{"formula": "pyrochlore Sn2Bi2O7", "sg": "No. 227", "case": "holes", "xc": "r2SCAN with spin–orbit coupling", "remark": "The holes are so heavy that they may hop rather than move in bands, which the calculation assumes", "maximum PF/τ at 300 K [×10¹⁰ W/(m K² s)]": 23, "maximum PF/τ at 600 K [×10¹⁰ W/(m K² s)]": 24, "maximum PF/τ at 900 K [×10¹⁰ W/(m K² s)]": 22}
{"formula": "monoclinic KZnBH4Cl2", "sg": "No. 11", "case": "holes", "xc": "HSE06 with spin–orbit coupling", "maximum PF/τ at 300 K [×10¹⁰ W/(m K² s)]": 10, "maximum PF/τ at 600 K [×10¹⁰ W/(m K² s)]": 13, "maximum PF/τ at 900 K [×10¹⁰ W/(m K² s)]": 14}
{"formula": "Sr3La4O9", "sg": "Cc", "case": "holes", "xc": "r2SCAN with spin–orbit coupling", "maximum PF/τ at 300 K [×10¹⁰ W/(m K² s)]": 9.1, "maximum PF/τ at 900 K [×10¹⁰ W/(m K² s)]": 13}
{"formula": "ZnTe", "sg": "P6422", "case": "electrons", "xc": "HSE06 with spin–orbit coupling", "maximum S²σ/τ at 300 K for abs(S) ≥ 100 μV/K [×10¹⁰ W/(m K² s)]": 5.8, "maximum S²σ/τ at 900 K for abs(S) ≥ 100 μV/K [×10¹⁰ W/(m K² s)]": 48}
{"formula": "beta-Mg2Si", "case": "conduction electrons", "xc": "r2SCAN with spin–orbit coupling", "remark": "The undoped crystal's own electrons and holes change the coefficient by 10 μV/K or more up to 10¹⁹ per cm³ at 600 K and up to 10¹⁹ at 900 K, and the second set's often at heavier doping and lower temperature too. Those values hang on the gap, and on giving electrons and holes the same relaxation time. r2SCAN usually makes a gap too narrow. HSE06 gives these bands a gap of 0.55 eV", "maximum S²σ/τ at 300 K for abs(S) ≥ 100 μV/K [×10¹⁰ W/(m K² s)]": 7.7, "maximum S²σ/τ at 600 K for abs(S) ≥ 100 μV/K [×10¹⁰ W/(m K² s)]": 41}
{"formula": "monoclinic In2GeS4", "sg": "No. 12", "case": "conduction electrons", "xc": "HSE06 with spin–orbit coupling", "maximum PF/τ at 300 K [×10¹⁰ W/(m K² s)]": 10, "maximum PF/τ at 600 K [×10¹⁰ W/(m K² s)]": 29, "maximum PF/τ at 900 K [×10¹⁰ W/(m K² s)]": 49}
{"formula": "HfRhBi", "sg": "F-43m", "case": "electrons", "xc": "HSE06 with spin–orbit coupling", "maximum S²σ/τ at 300 K for abs(S) ≥ 100 μV/K [×10¹⁰ W/(m K² s)]": 1.9}
{"formula": "arsenopyrite-type RhSb2", "case": "conduction electrons", "xc": "r2SCAN with spin–orbit coupling", "remark": "The undoped crystal's own electrons and holes change the coefficient by 10 μV/K or more up to 10¹⁹ per cm³ at 300 K, up to 10²⁰ at 600 K and up to 10²⁰ at 900 K, and the second set's often at heavier doping and lower temperature too. Those values hang on the gap, and on giving electrons and holes the same relaxation time. HSE06 gives these bands a gap of 0.14 eV", "maximum PF/τ at 300 K [×10¹⁰ W/(m K² s)]": 30, "maximum PF/τ at 600 K [×10¹⁰ W/(m K² s)]": 74, "maximum PF/τ at 900 K [×10¹⁰ W/(m K² s)]": 100}